Computed values

pyrite-type PtN2, Ga replacing Pt (Ga_Pt) | a hydrogen-like model (on r²SCAN's band mass) (remark: a hydrogen-like estimate) | defect's acceptor level, above the valence-band top 0.01 eV | defect's deepest level, from the nearer band edge 0.01 eV
HfZrO4 (space group P-4m2), Sr replacing Hf (Sr_Hf) | r²SCAN, against HSE06's band edges | defect's acceptor level, above the valence-band top 1.13 eV | defect's deepest level, from the nearer band edge 1.13 eV